First-principles data

Task: estimate the r2SCAN meta-GGA result for Cu6 Ta7 (R$\bar{3}$m, No. 166).
Answer: unit-cell volume (hexagonal axes) 582.9 Å³ and number of formula units Z 3

Task: estimate the r2SCAN meta-GGA result for Cd4 K1 Sb3 (P4/mmm, No. 123).
Answer: unit-cell volume (8 atoms) 249.5 Å³

Task: estimate the r2SCAN meta-GGA result for V3CrB8 (P6/mmm).
Answer: unit-cell volume (Z = 1) 93.20 Å³

Q: What does PET-OMat-S (machine-learned potential) give for K2 Mo1 O6 Ti1 (P4/mmm, No. 123)?
A: The unit-cell volume (Z = 1) is 124.1 Å³.

Task: estimate the DFT (PBEsol) result for Au1 S1 Sb1 Se1 (R3m, No. 160).
Answer: unit-cell volume (hexagonal axes, Z = 3) 336.8 Å³

Task: estimate the r2SCAN meta-GGA result for Ba2Pt4CuSb3 (P-4m2).
Answer: unit-cell volume (Z = 1) 231.4 Å³

Q: What does DFT (PBEsol) give for In2 La1 Lu1 O6 (I$\bar{4}$2m, No. 121)?
A: The unit-cell volume is 266.0 Å³ and the number of formula units Z is 2.

Task: estimate the r2SCAN meta-GGA result for Ba3Hg5 (P63/mcm).
Answer: unit-cell volume (16 atoms) 569.0 Å³ and volume per atom 35.56 Å³